## gallium(III) selenide (#12)
r2SCAN+rVV10 results
mean Bader basin volume (Ga): 14.3 Å³
mean Bader basin volume (Se): 32.2 Å³

## IrZn3 (#194)
r²SCAN results
mean Bader basin volume (Ir): 19.7 Å³
mean Bader basin volume (Zn): 11.6 Å³

## Ag2Al (#11)
r²SCAN results
mean Bader basin volume (Ag): 18.7 Å³
mean Bader basin volume (Al): 12.2 Å³

## LiAg2VS4 (#121)
r²SCAN results
mean Bader basin volume (Li): 4.0 Å³
mean Bader basin volume (Ag): 21.7 Å³
mean Bader basin volume (V): 10.0 Å³
mean Bader basin volume (S): 29.1 Å³

## Pd3Zn2Si (#65)
r²SCAN results
mean Bader basin volume (Pd): 16.4 Å³
mean Bader basin volume (Zn): 11.5 Å³
mean Bader basin volume (Si): 11.1 Å³

## Hf3Ru4Sn (#47)
r²SCAN results
mean Bader basin volume (Hf): 12.6 Å³
mean Bader basin volume (Ru): 19.9 Å³
mean Bader basin volume (Sn): 16.5 Å³

## C6H16Cl4MnN2 (P21/m)
r2SCAN+rVV10 results
mean Bader basin volume (N): 8.5 Å³
mean Bader basin volume (H): 5.1 Å³
mean Bader basin volume (Mn): 13.1 Å³
mean Bader basin volume (C): 8.3 Å³
mean Bader basin volume (Cl): 32.0 Å³

## Sc3CuSi3 (#12)
r²SCAN results
mean Bader basin volume (Sc): 11.6 Å³
mean Bader basin volume (Cu): 15.7 Å³
mean Bader basin volume (Si): 22.8 Å³

## Tl2PbNiF6 (#59)
r2SCAN+U results
mean Bader basin volume (Tl): 28.5 Å³
mean Bader basin volume (Pb): 20.9 Å³
mean Bader basin volume (Ni): 8.7 Å³
mean Bader basin volume (F): 14.2 Å³

## Y6OsBr10 (#2)
r2SCAN+rVV10 results
mean Bader basin volume (Y): 16.2 Å³
mean Bader basin volume (Os): 37.8 Å³
mean Bader basin volume (Br): 38.7 Å³

## C6H8CoO4 (#13)
r2SCAN+rVV10 results
mean Bader basin volume (Co): 11.2 Å³
mean Bader basin volume (H): 6.6 Å³
mean Bader basin volume (C): 7.3 Å³
mean Bader basin volume (O): 15.9 Å³

## SrGa2GeO6 (#15)
r²SCAN results
mean Bader basin volume (Sr): 16.8 Å³
mean Bader basin volume (Ga): 9.6 Å³
mean Bader basin volume (Ge): 7.9 Å³
mean Bader basin volume (O): 16.3 Å³

## LaRh3Ga2 (#191)
r²SCAN results
mean Bader basin volume (La): 21.3 Å³
mean Bader basin volume (Rh): 19.3 Å³
mean Bader basin volume (Ga): 12.9 Å³

## (C4H10O2N)Cl·H2O (#1)
r2SCAN+rVV10 results
mean Bader basin volume (C): 7.7 Å³
mean Bader basin volume (H): 4.6 Å³
mean Bader basin volume (O): 16.6 Å³
mean Bader basin volume (N): 12.2 Å³
mean Bader basin volume (Cl): 33.1 Å³

## low-temperature phase manganese bismuth (#194)
r²SCAN results
mean Bader basin volume (Mn): 15.2 Å³
mean Bader basin volume (Bi): 33.5 Å³

## MnGa2S4 (C2/c)
r²SCAN results
mean Bader basin volume (Mn): 11.7 Å³
mean Bader basin volume (Ga): 12.6 Å³
mean Bader basin volume (S): 27.5 Å³

## Ca2MgPt2In3 (#8)
r²SCAN results
mean Bader basin volume (Ca): 14.5 Å³
mean Bader basin volume (Mg): 8.0 Å³
mean Bader basin volume (Pt): 31.9 Å³
mean Bader basin volume (In): 26.6 Å³

## Ba8SrMg4H (#87)
r²SCAN results
mean Bader basin volume (Ba): 42.3 Å³
mean Bader basin volume (Sr): 29.1 Å³
mean Bader basin volume (Mg): 62.2 Å³
mean Bader basin volume (H): 17.1 Å³

## V12CuAl3 (#47)
r²SCAN results
mean Bader basin volume (V): 13.1 Å³
mean Bader basin volume (Cu): 16.3 Å³
mean Bader basin volume (Al): 14.9 Å³

## Ca2YSe3 (#71)
r2SCAN+rVV10 results
mean Bader basin volume (Ca): 13.6 Å³
mean Bader basin volume (Y): 16.2 Å³
mean Bader basin volume (Se): 35.0 Å³

## Hf6CO (#12)
r²SCAN results
mean Bader basin volume (Hf): 19.4 Å³
mean Bader basin volume (C): 14.8 Å³
mean Bader basin volume (O): 10.2 Å³

## C16H12CuN4O4 (C2/c)
r2SCAN+rVV10 results
mean Bader basin volume (Cu): 9.4 Å³
mean Bader basin volume (C): 9.6 Å³
mean Bader basin volume (O): 15.6 Å³
mean Bader basin volume (N): 13.4 Å³
mean Bader basin volume (H): 5.9 Å³

## EuPt4Hg (F-43m)
r²SCAN results
mean Bader basin volume (Eu): 16.5 Å³
mean Bader basin volume (Pt): 18.6 Å³
mean Bader basin volume (Hg): 20.3 Å³

## FePdAl2 (#123)
r²SCAN results
mean Bader basin volume (Fe): 18.8 Å³
mean Bader basin volume (Pd): 20.7 Å³
mean Bader basin volume (Al): 6.2 Å³

## Ti8NiAg3 (#123)
r²SCAN results
mean Bader basin volume (Ni): 17.6 Å³
mean Bader basin volume (Ag): 22.0 Å³

## Hf3Ni4As4 (#6)
r²SCAN results
mean Bader basin volume (Hf): 13.4 Å³
mean Bader basin volume (Ni): 12.9 Å³
mean Bader basin volume (As): 20.4 Å³

## La2HfIr4Ge3 (#115)
r²SCAN results
mean Bader basin volume (La): 20.4 Å³
mean Bader basin volume (Hf): 14.1 Å³
mean Bader basin volume (Ir): 22.9 Å³
mean Bader basin volume (Ge): 15.6 Å³

## Rb2PbZn2Se4 (#12)
r2SCAN+rVV10 results
mean Bader basin volume (Rb): 28.8 Å³
mean Bader basin volume (Pb): 24.9 Å³
mean Bader basin volume (Zn): 14.5 Å³
mean Bader basin volume (Se): 36.0 Å³

## Ti4GaSbN2 (P-6m2)
r²SCAN results
mean Bader basin volume (Ti): 9.8 Å³
mean Bader basin volume (Ga): 22.4 Å³
mean Bader basin volume (Sb): 24.4 Å³
mean Bader basin volume (N): 12.0 Å³

## Ca4SbAsI2 (#10)
r2SCAN+rVV10 results
mean Bader basin volume (Ca): 15.3 Å³
mean Bader basin volume (Sb): 51.0 Å³
mean Bader basin volume (As): 44.7 Å³
mean Bader basin volume (I): 50.7 Å³

## Ba2MgAg6In (C2/m)
r²SCAN results
mean Bader basin volume (Ba): 31.1 Å³
mean Bader basin volume (Mg): 9.4 Å³
mean Bader basin volume (Ag): 28.7 Å³
mean Bader basin volume (In): 28.6 Å³

## CaIrAs (P213)
r²SCAN results
mean Bader basin volume (Ca): 14.4 Å³
mean Bader basin volume (Ir): 28.6 Å³
mean Bader basin volume (As): 21.9 Å³